compound  symmetry  case  functional  remark  ΔH_f (E_F = E_VBM + E_g/2) [eV]
half-Heusler AlLiGe  -  native Al interstitial, growth conditions giving the lowest defect formation energy  r²SCAN with HSE06 band edges  further charges may be stable  2.31
ordered Mg0.5Zn0.5Se  Pmn2_1  Al at the Mg position, growth conditions giving the lowest defect formation energy  r²SCAN+rVV10 with HSE06 band edges  -  -0.35
InScS3  Cmc2_1  N at the S position, under growth conditions most conducive to the defect, on the 4a site at (0, 0.39, 0.68)  r²SCAN+rVV10 with HSE06 band edges  further charges may be stable  1.58
strontium thiocyanate (Sr(SCN)2)  C2/c  N-on-S antisite defect, Δμ from equilibrium with the host's decomposition products  r²SCAN with HSE06 band edges  -  1.14